Computed values

Calculations on n-type carriers in wurtzite-stannite Ag2ZnGeS4 with HSE06+SOC yield a Seebeck coefficient (1e+18 cm⁻³ doping, 600 K) of -385 uV/K, a Seebeck coefficient (1e+19 cm⁻³ doping, 600 K) of -197 uV/K and a Seebeck coefficient (1e+20 cm⁻³ doping, 600 K) of -65 uV/K.
With r²SCAN+rVV10, we obtain for TiMnFeGa (space group F-43m, #216) an E_form of -0.28 eV atom⁻¹.
With DFT-r2SCAN, we obtain for BaYZn2 (space group P4/mmm, #123) an E_form of -0.25 eV atom⁻¹.
Calculations on MgCd2Se3 (space group Cmc21, #36) (+2% (001) biaxial strain) with HISS yield a frequency of the lowest Γ-point optical mode (negative values denote imaginary frequencies) of 43.73 cm⁻¹.
Calculations on Gd2O2Te (space group I4/mmm) with r²SCAN shifted to the HSE06 gap yield a static refractive index n(0) of 2.56, a high-frequency dielectric constant of 6.54, a n at 589 nm of 2.77, a long-wavelength Δn of 0.219, a birefringence at a wavelength of 589 nm of 0.333 and a direct absorption edge (α = 1 μm⁻¹) of 2.75 eV.
With DFT-r2SCAN, we obtain for Pd4TlSb2As (space group Imm2, #44) an imaginary part of the interband dielectric function at 3 eV of 9.7 and an imaginary part of the interband dielectric function at 5 eV of 6.9.
Calculations on KNaPtP2 (space group Cmcm, #63) with DFT-HSE06 yield a computed direct band gap of 1.08 eV, a bandgap calculated with spin–orbit coupling (SOC) of 0.74 eV and a computed smallest same-k valence-to-conduction gap with SOC of 1.04 eV.
With DFT-r2SCAN, we obtain for layered perovskite K2MgF4 a static dielectric constant κ of 5.9.
With DFT-HSE06, we obtain for a complex of interstitial carbon and a chlorine dopant on a carbon site in 4H-SiC (remark: Cl_C–C_i(-1) has rearranged away from the named sites) a spin magnetic moment in the -1 charge state of 0 μ_B.
Calculations on Zr2TaMo (space group P4mm) with DFT-r2SCAN yield an imaginary part of the interband dielectric function at 3 eV of 18 and an imaginary part of the interband dielectric function at 5 eV of 14.
Calculations on an iron dopant on a platinum site (next to 3 Ag and 9 Pt) in Pt3Ag2 (space group P-3m1, #164) (on 1 of 21 sublattice sites) with DFT-r2SCAN yield a cell length a of 2.772 Å, a lattice parameter c of 11.91 Å, an avg. dopant–NN distance (12 neighbors) of 2.801 Å and a lattice volume change on a per-atom basis of -0.251 %.
With r²SCAN+rVV10 with HSE06 band edges, we obtain for NaCl(100) [Fm-3m] deposited on Sm2O2Se(01-11) [P-3m1], coincidence cell 2 (remark: 4f levels left out) a valence band offset (film relative to the substrate) of -3.02 eV and a conduction band offset (film relative to the substrate) of 0.689 eV.